HfAg3LiTe4 [P-43m, #215], H interstitial defect (H_i)
functional: r²SCAN+rVV10, against HSE06's band edges
defect's donor level, below the conduction-band bottom: 1.76 eV
defect's acceptor level, above the valence-band top: 0.58 eV
defect's deepest level, from the nearer band edge: 0.58 eV
formation energy of interstitial H⁺ at the valence-band top: 1.29 eV

HfZn2O4 [C2/m, #12], N interstitial defect (N_i)
functional: r²SCAN, against HSE06's band edges
defect's donor level, below the conduction-band bottom: 2.53 eV
defect's acceptor level, above the valence-band top: 2.66 eV
defect's deepest level, from the nearer band edge: 2.02 eV

Ag3CsS2 [C2/m, #12], H interstitial defect (H_i)
functional: r²SCAN, against HSE06's band edges
defect's donor level, below the conduction-band bottom: 0.18 eV
defect's deepest level, from the nearer band edge: 0.18 eV
defect's acceptor level, above the valence-band top: 1.13 eV
formation energy of interstitial H⁺ at the valence-band top: 0.40 eV

ZnMoO4 [P-1], Li on Zn's site
functional: r²SCAN, against HSE06's band edges
defect's donor level, below the conduction-band bottom: 4.05 eV
defect's deepest level, from the nearer band edge: 1.04 eV
defect's acceptor level, above the valence-band top: 1.04 eV

CaMg3O4 [R-3m], interstitial Cu
functional: a hydrogen-like model (on r²SCAN's band mass)
remark: a hydrogen-like estimate
defect's donor level, below the conduction-band bottom: 0.04 eV

ZnCaOS [P6_3mc, #186], substitutional Sn on the Ca site (SnCa)
functional: r²SCAN, against HSE06's band edges
defect's donor level, below the conduction-band bottom: 2.30 eV
defect's deepest level, from the nearer band edge: 1.74 eV
peak of the defect's emission: 1.58 eV
defect's classical barrier to capture: 0.86 eV

MgSiO3 [Pbcn], interstitial O
functional: r²SCAN, against HSE06's band edges
defect's donor level, below the conduction-band bottom: 5.76 eV
defect's acceptor level, above the valence-band top: 2.03 eV
defect's deepest level, from the nearer band edge: 3.01 eV